Calculated properties

| compound | space group | method | remark | result |
|---|---|---|---|---|
| FeO4Os | P21212 | r2SCAN+U | - | unit cell volume 126.2 Å³; number of atoms in the cell 12 |
| HfIr2Sc | C2/m | HISS | - | unit-cell volume 134.7 Å³; number of atoms in the cell 8; volume per atom 16.84 Å³ |
| BCoMn | Pnma | r2SCAN | - | unit cell volume (Z = 4) 114.4 Å³ |
| C7H6P2 | P21 | HSE06+D3 | - | unit cell volume (30 atoms) 369.1 Å³ |
| potarite (HgPd) | P4/mmm | PET-OMAD-S (machine-learned potential) | - | volume of the conventional unit cell 33.83 Å³; number of atoms in the cell 2; volume per atom 16.91 Å³ |
| TiNi | Cc | r2SCAN | - | conventional cell volume (Z = 36) 959.0 Å³ |
| TlRhGeS4 | R-3 | r2SCAN | - | conventional cell volume (hexagonal axes, 42 atoms) 1076 Å³ |
| Ag3Nb4O12 | R-3 | r2SCAN | - | volume of the conventional unit cell (hexagonal axes, 57 atoms) 743.9 Å³ |
| tricopper arsenide (Cu3As) | Pm-3m | r2SCAN | - | unit cell volume 92.95 Å³; number of formula units Z 1 |
| PtTe5 | Cmmm | r2SCAN+rVV10 | - | cell volume (12 atoms) 359.5 Å³ |
| FeLi2O6Sb | R3 | r2SCAN+U | - | cell volume V (hexagonal axes) 309.9 Å³; number of formula units Z 3 |
| Al2In3N3P2 | R3m | r2SCAN | - | cell volume (hexagonal axes) 513.0 Å³; number of atoms in the cell 30; volume per atom 17.10 Å³ |
| MgGe4Se5 | C2/m | PBEsol | - | unit cell volume (20 atoms) 428.8 Å³ |
| AlGaNi4Ti2 | P4/mmm | HSEsol | doubtful: it relaxed to a cell whose proportions differ from the given one's by over 8% | conventional cell volume 97.77 Å³; number of atoms in the cell 8 |
| NbCoAl | Pnma | PBEsol | - | volume of the conventional unit cell (12 atoms) 169.8 Å³ |
| Mg3ZnSe3Te | Cm | PBEsol | - | volume of the conventional unit cell 428.1 Å³; number of atoms in the cell 16 |
| ordered GaP0.8Sb0.2 | I-4m2 | vdW-DF3-opt2 | - | volume of the conventional unit cell 439.9 Å³; number of atoms in the cell 20; volume per atom 21.99 Å³ |
| AsYYb | I4/mmm | r2SCAN+rVV10 | - | conventional cell volume 285.4 Å³; number of atoms in the cell 12 |
| Cu2NiTi | F-43m | r2SCAN | - | conventional cell volume (16 atoms) 196.3 Å³ |
| Ga2N4SiZn | I-42m | PET-MAD-S 1.6+D3(BJ) (machine-learned potential) | - | unit cell volume (Z = 2) 170.9 Å³; volume per atom 10.68 Å³ |
| Ta2Te | P4/nmm | rev-vdW-DF2 | - | unit cell volume (6 atoms) 129.4 Å³; volume per atom 21.56 Å³ |
| KNb3Sb5 | P6/mmm | r2SCAN | - | volume of the conventional unit cell 265.5 Å³; number of formula units Z 1; volume per atom 29.50 Å³ |
| 6H-zinc sulfide | - | LDA | - | unit cell volume 221.7 Å³; number of atoms in the cell 12 |
| Bi3GaIn2 | P2/m | PBEsol | - | unit cell volume 164.1 Å³; number of formula units Z 1; volume per atom 27.34 Å³ |
| Al6NbTa | C2/m | LDA | - | unit cell volume 243.6 Å³; number of formula units Z 2; volume per atom 15.22 Å³ |
| NbU2 | I4/mmm | r2SCAN | - | volume of the conventional unit cell (Z = 2) 117.8 Å³ |
| GeO4Sn | Cmmm | rigid-ion Morse (force field) | - | conventional cell volume 127.6 Å³; number of formula units Z 2; volume per atom 10.64 Å³ |
| AuC2K | P42/mmc | r2SCAN | - | volume of the unit cell (8 atoms) 197.4 Å³ |
| AuNi8CuSn2 | P3m1 | r2SCAN+rVV10 | - | unit cell volume (12 atoms) 149.5 Å³ |
| α-calcium pentafluoroaluminate | - | r2SCAN | - | unit cell volume 364.8 Å³; number of formula units Z 4 |
| K4NbO12Ta3 | R-3m | r2SCAN | - | unit cell volume (hexagonal axes, 60 atoms) 763.2 Å³; volume per atom 12.72 Å³ |
| Hg3SeTe2 | P3m1 | PET-OMAD-S+D3(BJ) (machine-learned potential) | - | unit-cell volume (12 atoms) 377.8 Å³ |